First-principles data

Crystal	Symmetry	Case	Theory	Result
magnesium mercury fluoride Mg2HgF6	P-31m	-	DFT-HSE06	calculated band-gap energy 5.01 eV
Zn-Ga compound ZnGa4	P-421c	-	DFT-r2SCAN	interband imaginary permittivity ε″ at 3 eV 8.9; interband imaginary permittivity ε″ at 5 eV 1.7
MnCoAl2	Imma	-	DFT-r2SCAN	formation energy from the elements -0.36 eV atom⁻¹
Cr2GeB	P63/mmc	-	DFT-r2SCAN	D_calc 6.70 g/cc; energy relative to the most stable decomposition products 248 meV atom⁻¹; cohesive energy per atom 4.23 eV atom⁻¹; density of states at the Fermi energy 0.49 per eV per atom
KCaAsI6	P312	-	r²SCAN+rVV10	m* of holes parallel to the (001) plane 5.0 m_e; m_h* along c 3.6 m_e
Pr-V-Al compound PrV2Al20	Fd-3m	neutral Al monovacancy (v_Al), site 16c at 0 0 0, Al-rich	DFT-r2SCAN	ΔE_f without atomic relaxation 0.36 eV; change in total magnetic moment excluding 4f moments 0.0 Bohr magnetons
ordered ZnIn0.5Ga0.5	Cmcm	-	DFT-r2SCAN	interband imaginary permittivity ε″ at 3 eV 7.6; interband imaginary permittivity ε″ at 5 eV 1.4
neodymium yttrium bromide NdYBr5	P21/m	-	r²SCAN+rVV10	energy offset ΔE to the next same-spin valence band 0.00 eV